Calculated properties

r²SCAN run on Y8PSe4S3 (space group R-3m, no. 166) finished: unscreened plasma energy of free electrons = 3.76 eV, least unscreened plasma energy over polarisations = 2.90 eV, lowest plasmon = 2.57 eV, width of clear window above plasmon = 0.00 eV, plasmonic quality −ε1/ε2 at 633 nm = 1.1, sunlight absorbed by an opaque piece = 41 %
r²SCAN run on Ba3Pd4Al7 (space group C2/m, no. 12) finished: unscreened plasma energy of free electrons = 3.28 eV, least unscreened plasma energy over polarisations = 2.11 eV, lowest plasmon = 11.51 eV, plasmonic quality −ε1/ε2 at 633 nm = 0.51, sunlight absorbed by an opaque piece = 41 %, daylight through a 10 nm film = 42 %
r²SCAN run on Y2Rh3Cu (space group R-3m, no. 166) finished: unscreened plasma energy of free electrons = 4.04 eV, lowest plasmon = 9.98 eV, plasmonic quality −ε1/ε2 at 633 nm = 0.10, sunlight absorbed by an opaque piece = 37 %, daylight through a 10 nm film = 19 %, width of hyperbolic range = 0.00 eV
r²SCAN run on YPd4Ag (space group F-43m, no. 216) finished: unscreened plasma energy of free electrons = 4.42 eV, lowest plasmon = 8.77 eV, plasmonic quality −ε1/ε2 at 633 nm = 0.18, sunlight absorbed by an opaque piece = 37 %, daylight through a 10 nm film = 23 %, mean interband ε2 from 800 to 2500 nm = 39
r²SCAN run on YCuZnGa2 (space group I-4m2, no. 119) finished: unscreened plasma energy of free electrons = 6.17 eV, least unscreened plasma energy over polarisations = 5.74 eV, lowest plasmon = 14.00 eV, plasmonic quality −ε1/ε2 at 633 nm = 0.07, sunlight absorbed by an opaque piece = 40 %, daylight through a 10 nm film = 33 %
r²SCAN run on ZrTa2C3 (space group Immm, no. 71) finished: unscreened plasma energy of free electrons = 6.79 eV, least unscreened plasma energy over polarisations = 6.40 eV, lowest plasmon = 22.52 eV, plasmonic quality −ε1/ε2 at 633 nm = 0.59, sunlight absorbed by an opaque piece = 40 %, daylight through a 10 nm film = 58 %
r²SCAN run on HfTi2AlN (space group Cmcm, no. 63) finished: unscreened plasma energy of free electrons = 3.77 eV, least unscreened plasma energy over polarisations = 2.03 eV, lowest plasmon = 15.33 eV, sunlight absorbed by an opaque piece = 48 %, daylight through a 10 nm film = 24 %, width of hyperbolic range = 0.00 eV
r²SCAN run on CaAuIn5 (space group P4/mmm, no. 123) finished: unscreened plasma energy of free electrons = 6.11 eV, least unscreened plasma energy over polarisations = 5.57 eV, lowest plasmon = 11.44 eV, plasmonic quality −ε1/ε2 at 633 nm = 0.79, sunlight absorbed by an opaque piece = 26 %, daylight through a 10 nm film = 20 %
r²SCAN run on Ti2VCo3 (space group P-3m1, no. 164) finished: unscreened plasma energy of free electrons = 3.44 eV, least unscreened plasma energy over polarisations = 3.32 eV, lowest plasmon = 15.85 eV, sunlight absorbed by an opaque piece = 47 %, daylight through a 10 nm film = 19 %, width of hyperbolic range = 0.00 eV
r²SCAN run on Mg2IrAu (space group P4/mmm, no. 123) finished: unscreened plasma energy of free electrons = 5.58 eV, least unscreened plasma energy over polarisations = 5.34 eV, lowest plasmon = 12.64 eV, plasmonic quality −ε1/ε2 at 633 nm = 0.84, sunlight absorbed by an opaque piece = 33 %, daylight through a 10 nm film = 27 %
r²SCAN run on Zr3Cu4Si6 (space group I4/mmm) finished: unscreened plasma energy of free electrons = 3.55 eV, least unscreened plasma energy over polarisations = 2.30 eV, lowest plasmon = 18.54 eV, sunlight absorbed by an opaque piece = 43 %, daylight through a 10 nm film = 22 %, width of hyperbolic range = 0.00 eV
r²SCAN run on Ca2Ni2Ga3 (space group C2/m) finished: unscreened plasma energy of free electrons = 4.12 eV, least unscreened plasma energy over polarisations = 3.27 eV, lowest plasmon = 13.46 eV, plasmonic quality −ε1/ε2 at 633 nm = 0.03, sunlight absorbed by an opaque piece = 43 %, daylight through a 10 nm film = 29 %
r²SCAN run on Ag4Zn3Ga (space group P4/mmm, no. 123) finished: unscreened plasma energy of free electrons = 8.18 eV, least unscreened plasma energy over polarisations = 7.67 eV, lowest plasmon = 10.72 eV, plasmonic quality −ε1/ε2 at 633 nm = 1.3, sunlight absorbed by an opaque piece = 20 %, daylight through a 10 nm film = 25 %
r²SCAN run on ZrTa3 (space group Cmmm, no. 65) finished: unscreened plasma energy of free electrons = 6.47 eV, least unscreened plasma energy over polarisations = 5.34 eV, lowest plasmon = 9.19 eV, plasmonic quality −ε1/ε2 at 633 nm = 1.1, sunlight absorbed by an opaque piece = 31 %, daylight through a 10 nm film = 45 %
r²SCAN run on Ca2Pd5Ga4 (space group Fmmm) finished: unscreened plasma energy of free electrons = 3.80 eV, least unscreened plasma energy over polarisations = 2.86 eV, lowest plasmon = 11.83 eV, plasmonic quality −ε1/ε2 at 633 nm = 0.63, sunlight absorbed by an opaque piece = 38 %, daylight through a 10 nm film = 38 %
r²SCAN run on ordered ScMg0.2Zn0.8 (space group P4/mmm, no. 123) finished: unscreened plasma energy of free electrons = 3.50 eV, least unscreened plasma energy over polarisations = 3.15 eV, lowest plasmon = 13.08 eV, plasmonic quality −ε1/ε2 at 633 nm = 0.14, sunlight absorbed by an opaque piece = 46 %, daylight through a 10 nm film = 30 %
r²SCAN run on ordered LaPd2Ga0.5Al0.5 (space group P-3m1, no. 164) finished: unscreened plasma energy of free electrons = 4.83 eV, least unscreened plasma energy over polarisations = 3.50 eV, lowest plasmon = 11.97 eV, plasmonic quality −ε1/ε2 at 633 nm = 0.27, sunlight absorbed by an opaque piece = 40 %, daylight through a 10 nm film = 44 %
r²SCAN run on ScHfCu2 (space group Fm-3m) finished: unscreened plasma energy of free electrons = 4.51 eV, lowest plasmon = 13.50 eV, plasmonic quality −ε1/ε2 at 633 nm = 0.11, sunlight absorbed by an opaque piece = 45 %, daylight through a 10 nm film = 40 %, mean interband ε2 from 800 to 2500 nm = 28
r²SCAN run on C36 ThMg2 finished: unscreened plasma energy of free electrons = 2.39 eV, least unscreened plasma energy over polarisations = 2.29 eV, lowest plasmon = 11.95 eV, plasmonic quality −ε1/ε2 at 633 nm = 0.78, sunlight absorbed by an opaque piece = 27 %, daylight through a 10 nm film = 19 %
r²SCAN run on Sr3Au2Ga9 (space group Immm, no. 71) finished: unscreened plasma energy of free electrons = 4.09 eV, least unscreened plasma energy over polarisations = 3.78 eV, lowest plasmon = 12.73 eV, plasmonic quality −ε1/ε2 at 633 nm = 0.11, sunlight absorbed by an opaque piece = 35 %, daylight through a 10 nm film = 17 %
r²SCAN run on CaMg2Pt2 (space group I4/mmm, no. 139) finished: unscreened plasma energy of free electrons = 5.45 eV, least unscreened plasma energy over polarisations = 4.43 eV, lowest plasmon = 7.60 eV, sunlight absorbed by an opaque piece = 41 %, daylight through a 10 nm film = 28 %, width of hyperbolic range = 0.00 eV
r²SCAN run on Nb2Cr3Ir (space group P63/mmc, no. 194) finished: unscreened plasma energy of free electrons = 1.60 eV, lowest plasmon = 10.20 eV, sunlight absorbed by an opaque piece = 37 %, daylight through a 10 nm film = 14 %, width of hyperbolic range = 0.00 eV, mean interband ε2 from 800 to 2500 nm = 61
r²SCAN run on PdAg3Au2 (space group P6/mmm, no. 191) finished: unscreened plasma energy of free electrons = 6.31 eV, least unscreened plasma energy over polarisations = 5.27 eV, plasmonic quality −ε1/ε2 at 633 nm = 0.72, sunlight absorbed by an opaque piece = 30 %, daylight through a 10 nm film = 33 %, width of hyperbolic range = 0.00 eV
r²SCAN run on BaAuGa2Sn (space group I4mm) finished: unscreened plasma energy of free electrons = 4.80 eV, least unscreened plasma energy over polarisations = 3.53 eV, lowest plasmon = 11.57 eV, plasmonic quality −ε1/ε2 at 633 nm = 0.01, sunlight absorbed by an opaque piece = 40 %, daylight through a 10 nm film = 23 %